DFT results

GAM run on cubic Hf3Si(111) (Pm-3m), 12.2 Å thin film (remark: doubtful: it includes the strain energy of another functional's geometry) finished: E_surf = 2.04 J/m²
r2SCAN meta-GGA run on monoclinic Ca5CdO6 (C2/m) finished: average QTAIM charge of Ca = 1.53 e, average QTAIM charge of Cd = 1.16 e, average QTAIM charge of O = -1.47 e
r2SCAN+rVV10 run on P63/mmc InSe(0001) on P-3m1 SrMg2Bi2(0001) finished: ideal work of separation (W_sep) = 0.339 J/m², smallest cross-interface atomic separation = 2.99 Å, dipole potential step across the interface = 0.473 eV
DFT (PBEsol) run on tetragonal MnNi4 (I4/m) finished: formation energy = -0.03 eV atom⁻¹
a learned potential run on amorphous Si53Sr42La5 oxide finished: density = 3.586 g/cm^3, number density n = 66.040 atoms/nm³, mean cationic coordination number = 5.385
r2SCAN+U run on triclinic BaCoP2O7 (P-1) finished: EFG Vzz (Ba) = -6.99 ×10²¹ V/m², asymmetry parameter of the electric field gradient at Ba = 0.99, Ba quadrupolar coupling magnitude = 39.9 MHz, highest NQR transition frequency for Ba = 22.9 MHz, EFG Vzz (Co) = 8.84 ×10²¹ V/m², asymmetry parameter of the electric field gradient at Co = 0.72
r2SCAN+rVV10 run on orthorhombic KHg2InSe4 (I222) finished: formation energy = -0.66 eV atom⁻¹
r2SCAN meta-GGA run on orthorhombic LaCuAuGa2 (Imm2) finished: 5d orbital population per Au atom (occupied states) = 9.6, occupied Au 5d band center relative to the Fermi level = -4.92 eV, 4s orbital population per Ga atom (occupied states) = 1.2, occupied Ga 4s band center relative to the Fermi level = -6.38 eV, 4p orbital population per Ga atom (occupied states) = 2.3, occupied Ga 4p band center relative to the Fermi level = -2.85 eV
r2SCAN meta-GGA run on orthorhombic Ba2Mg5Zn5 (Pmmm) finished: width of the photon-energy range with hyperbolic dispersion = 0.00 eV, mean ε2 over 800–2500 nm (interband only, no Drude term) = 41
r2SCAN meta-GGA run on Zr2Nb2Zn (I4/mmm) finished: density = 7.502 g/cm^3, mean nearest-neighbour distance = 2.868 Å, length of lattice vector a = 3.371 Å, unit cell dimension c = 16.90 Å, mean bond length between the Zn site and its 8 nearest neighbours = 2.915 Å
r2SCAN+rVV10 shifted to the HSE06 gap run on C14H18Cl2N2PdS2 (P21/c) finished: long-wavelength refractive index = 1.92, electronic contribution to the dielectric constant = 3.70, 589 nm refractive index = 2.08, long-wavelength birefringence = 0.391, Δn(589 nm) = 0.596, direct absorption edge (α = 1 μm⁻¹) = 2.70 eV
r2SCAN meta-GGA run on rhombohedral SrLa3Pd8 (R3m) finished: reflectance at 450 nm = 50 %, reflectance at 550 nm = 50 %, reflectance at 633 nm = 52 %, reflectance at 650 nm = 51 %